compound & symmetry & theory & result \\
\hline
A15 Mo3Sn & Pm-3n & PET-MAD-S 1.6 (machine-learned potential) & unit cell volume 132.3 Å³; number of atoms in the cell 8 \\
AcCsS2 & R3m, no. 160 & PET-MAD-S 1.6 (machine-learned potential) & volume of the conventional unit cell (hexagonal axes) 417.0 Å³; number of atoms in the cell 12 \\
α-Sn & Fd-3m & DFT (PBE) & unit cell volume (8 atoms) 293.4 Å³ \\
barium & Fm-3m, no. 225 & r2SCAN meta-GGA & cell volume 268.5 Å³; number of atoms in the cell 4 \\
Ru2Ba5O10 & P63/mmc, no. 194 & r2SCAN meta-GGA & volume of the conventional unit cell 552.2 Å³; number of formula units Z 2 \\
In3Ti9O2 & C2/m, no. 12 & r2SCAN meta-GGA & unit cell volume (28 atoms) 438.2 Å³ \\
Ba4O5 & P4mm, no. 99 & DFT (PBEsol) & volume of the unit cell 180.2 Å³; number of atoms in the cell 9; volume per atom 20.02 Å³ \\
Fe2Co9Pd & P3m1 & MACE-MPA-0 (machine-learned potential) & volume of the unit cell 140.0 Å³; number of formula units Z 1 \\
SiGeO4 & Cmmm, no. 65 & DFT (PBEsol) & conventional cell volume 103.5 Å³; number of formula units Z 2 \\
ordered Hf0.5Ti0.5Ag5 & I4/mmm, no. 139 & r2SCAN meta-GGA & cell volume 421.2 Å³; number of atoms in the cell 24; volume per atom 17.55 Å³ \\
SrAg2Si2 & I4/mmm & r2SCAN meta-GGA & conventional cell volume 201.9 Å³; number of atoms in the cell 10 \\
MgPtPd4 & Cmmm & DFT (PBEsol) & volume of the unit cell (12 atoms) 177.1 Å³ \\